Compound, Space group, Case, measured, Functional, Remark, Result
"a-O-In-Ga-Zn (14.3 at.% In, 14.3 at.% Ga and 14.3 at.% Zn, balance O)", -, "point defect C_Ga, site-to-site average", -, r²SCAN, the same calculation in HSE06 failed its lab check; a learned potential made the glass; only 1 of 6 sites gave a value, transition level above valence band (+1/0) 2.44 eV; transition level above valence band (0/-1) 2.19 eV
HfMnAuRh, F-43m, -, -, HSE06, -, volume 17 Å³ per atom
rhombohedral Rb₃NaCe₃S₈, R3̄m, -, -, r2SCAN+rVV10 shifted to the HSE06 gap, -, refractive index at 589 nm (across c) 3.02; refractive index at 589 nm (along c) 2.33
germanium (111) with a ZrW₂ overlayer, -, -, -, r2SCAN with HSE06 band edges, this method failed its lab check, electron barrier 0.48 eV; hole barrier 0.17 eV
orthorhombic C₅H₇NO₃, Fdd2, -, -, r2SCAN+rVV10, -, formation energy -0.5 eV per atom
cubic PbMg₆O₈, Fm3̄m, -, -, HSE06, -, calculated least direct gap 3.83 eV; calculated band gap with spin-orbit coupling 3.83 eV; calculated least direct gap with spin-orbit coupling 3.83 eV
rhombohedral KScO₂, R3̄m, -, -, r²SCAN, -, calculated band gap 4.2 eV
zirconium nitride chloride/BiClTe van der Waals heterostructure, -, -, -, r2SCAN+rVV10 with HSE06 band edges, this method failed a lab check: barrier for holes, hole barrier from the lower sheet into the upper 1.461 eV
orthorhombic K₂GeAs₂, Ibam, point defect Sb_Ge, -, r2SCAN+rVV10 with HSE06 band edges, -, unpaired electrons (charge +1) 0.00; unpaired electrons (charge 0) 1; unpaired electrons (charge -1) 0.00
β-V2O5, P21/m, -, "V2O5 (Pmmn): electronic permittivity = 4, refractive index = 2.42", HSE06, -, electronic permittivity 5.39; refractive index 2.32; birefringence 0.461; reflectance below the gap 0.158; electronic polarisability 11.1 Å³ per formula unit
monoclinic Sr₂GaBr, P2₁/m, -, -, r2SCAN+rVV10, -, volume 31 Å³ per atom
hexagonal LaNi₂Ag₃, P6/mmm, -, -, r²SCAN, -, interband ε2 (0.5 eV) 122; interband ε2 (0.75 eV) 72; interband ε2 (1 eV) 40; interband ε2 (1.25 eV) 28; interband ε2 (1.5 eV) 20; interband ε2 (2 eV) 17
hexagonal ordered Mg₀.₅Zn₁.₅Ni, P6/mmm, -, -, r²SCAN, -, field gradient Vzz (Ni) -2.87 ×10²¹ V/m²; field gradient's asymmetry (Ni) 0.23; quadrupole coupling size (Ni) 11.2 MHz; highest NQR line (Ni) 5.67 MHz
inverse spinel Mg2SnO4, Imma, "Mg vacancy, site 4c at 0.25 0.25 0.25, in the growth that favours it most", -, r2SCAN with HSE06 band edges, -, formation energy with Fermi level at valence band top (charge +2) 4.04 eV; formation energy with Fermi level at valence band top (charge 0) 4.92 eV; formation energy with Fermi level at valence band top (charge -1) 5.79 eV; formation energy with Fermi level at valence band top (charge -2) 8.50 eV
cubic perovskite SrSiO₃, -, point defect Hᵢ, -, r2SCAN with HSE06 band edges, further charges may be stable, transition level above valence band (+1/-1) 4.20 eV; transition level below conduction band (+1/-1) 0.51 eV
monoclinic Ba₅YSe₆, C2/m, -, -, r2SCAN+rVV10, -, formation energy -2.3 eV per atom
monoclinic Rb₂Ce₂ZrSe₆, C2/m, -, -, r2SCAN+rVV10, -, electron density of states mass 1.3 m_e; effective density of conduction states at 300 K 3.7e+19 per cm³; distance to the next conduction band of its spin 0.16 eV; hole density of states mass 33 m_e; effective density of valence states at 300 K 4.7e+21 per cm³; distance to the next valence band of its spin 1.47 eV
SrPtZn2, R3m, -, -, r²SCAN, -, reflectance (450 nm) 46 %; reflectance (550 nm) 61 %; reflectance (633 nm) 65 %; reflectance (650 nm) 65 %
tetragonal AlSr₂NbO₆, P4/mmm, -, -, PBEsol, -, formation energy -3.1 eV per atom
monoclinic Pd₆Cu₂Zn, C2/m, -, -, r²SCAN, -, interband ε2 (3 eV) 9.6; interband ε2 (5 eV) 5.3
tetragonal Cd₂ZnSe₂Te, I4̄m2, -, -, LDA, -, volume 27 Å³ per atom
rhombohedral CaSbO₃, R3̄, -, -, mBEEF, -, onset of strong absorption (10 per μm) 2.392 eV; reflectance at 589 nm 21.54 %; refractive index at 589 nm 2.732; extinction coefficient at 589 nm 0.006; refractive index at 193 nm 1.994; extinction coefficient at 193 nm 1.066
tetragonal Y₂NiCuC, P4/mmm, -, -, r²SCAN, -, absorption of a small sphere in water (400 to 700 nm) 20 μm²/μm³; absorption of a small sphere in water (700 to 1350 nm) 8.4 μm²/μm³
K3LiCr2Cl9, P-3m1, -, -, r2SCAN+U, -, mean spins with what they induce (Cr) 3.5 μB